Simulation summary

Q: What does r2SCAN + spin-orbit coupling give for C14H10N2OS (Pc, No. 7)?
A: The r2SCAN band gap with spin-orbit coupling is 2.05 eV.

Q: What does r2SCAN + spin-orbit coupling give for FrSrSb (P4/nmm)?
A: The r2SCAN band gap with spin-orbit coupling is 1.44 eV.

Task: estimate the r2SCAN + spin-orbit coupling result for Cs2SrPa2S7 (I4/mmm).
Answer: r2SCAN band gap with spin-orbit coupling 1.41 eV

Task: estimate the r2SCAN + spin-orbit coupling result for Al2 Ca1 O7 Sb2 (R32, No. 155).
Answer: r2SCAN band gap with spin-orbit coupling 3.65 eV